Calculated properties

Compound; Symmetry; Case; Method; Result
NbCoPd; Imm2; -; WC; min. optical phonon freq. at Γ (imag. as negative) 144.3 1/cm
CoNiAg; Imm2; in the unit cell of CoNiCu; DFT (PBEsol); min. optical phonon freq. at Γ (imag. as negative) 181.3 1/cm
PbSb2O6-type MnSb₂O₆; -; -; r²SCAN+U; E_form -1.76 eV per atom
ScCo₄Si₂; P4₂/mnm; -; r²SCAN + SOC; "orbital moment per Co atom (M ∥ c) 0.067 μ_B; orbital magnetic moment of cobalt with spins along the a axis 0.054 μ_B"